First-principles data

rhombohedral Cs₂Rb₂HgSb₂ (R-3m, no. 166) by LDA => elastic constant C13 9.78 GPa, elastic constant C33 42.39 GPa, elastic constant C44 2.45 GPa, Poisson's ratio (Hill average) 0.355, longitudinal speed of sound in a polycrystal 2.273 km/s, transverse speed of sound in a polycrystal 1.078 km/s
Fe3Ge2 (R-3m) by PBEsol => elastic constant C13 81.82 GPa, elastic constant C33 264.2 GPa, elastic constant C44 68.79 GPa, largest spin moment on one atom 1.704 μB, Poisson's ratio (Hill average) 0.288, longitudinal speed of sound in a polycrystal 5.907 km/s
tetragonal Zr₂CdAl (P4/mmm, no. 123), on the lattice of Zr2ZnAl by PBEsol => elastic constant C13 127.5 GPa, elastic constant C33 198.8 GPa, elastic constant C44 110.6 GPa, Poisson's ratio (Hill average) 0.338
Pb3CdS2Se2 (R-3m) by PBEsol => elastic constant C13 48.54 GPa, elastic constant C33 87.08 GPa, elastic constant C44 33.69 GPa, Poisson's ratio (Hill average) 0.327, longitudinal speed of sound in a polycrystal 3.459 km/s, transverse speed of sound in a polycrystal 1.754 km/s